Calculated properties

ordered Hf0.5Zr0.5Ta0.75Nb0.25Sn (space group #5) was studied in PET-OMat-S (machine-learned potential), where its unit cell volume equals 509.4 Å³, its number of atoms in the cell equals 24 and its volume per atom equals 21.23 Å³.
NaNbO3 (space group R3m) was studied in DFT (PBEsol), where its cell volume V (hexagonal axes, Z = 3) equals 185.2 Å³ and its volume per atom equals 12.35 Å³.
Within r2SCAN meta-GGA, YMgRh2IrZn (space group Cmc21) is found to have a unit cell volume (24 atoms) of 402.2 Å³.
HfS2 (space group #225) was studied in SCAN, where its unit-cell volume equals 236.1 Å³, its number of atoms in the cell equals 12 and its volume per atom equals 19.68 Å³.
Within DFT (PBEsol), Hf2VPb (space group P4/mmm) is found to have a cell volume of 78.51 Å³ and a number of formula units Z of 1.
AgPd2Sn (space group #216) was studied in DFT (PBE), where its volume of the conventional unit cell equals 276.5 Å³, its number of formula units Z equals 4 and its volume per atom equals 17.28 Å³.
Ba2La2Cu2HgSiO10 (space group #42) was studied in r2SCAN meta-GGA, where its conventional cell volume equals 1039 Å³ and its number of formula units Z equals 4.
CsLiZnO2 (space group P3m1) was studied in TM (remark: doubtful: the cell isn't fully relaxed), where its volume of the conventional unit cell (5 atoms) equals 73.69 Å³.
Within PET-OMat-S (machine-learned potential), nickeline (NiAs) (space group P63/mmc) is found to have a cell volume V (4 atoms) of 57.49 Å³.
Lu3GeO5N (space group #36) was studied in DFT (PBE), where its cell volume equals 519.6 Å³ and its number of atoms in the cell equals 40.
Within r2SCAN meta-GGA, Ca2Rh2Sn (space group #127) is found to have a cell volume V of 215.1 Å³ and a number of formula units Z of 2.
Within DFT (PBEsol), Ag3SBr (space group #155) is found to have a unit cell volume (hexagonal axes, 15 atoms) of 327.8 Å³.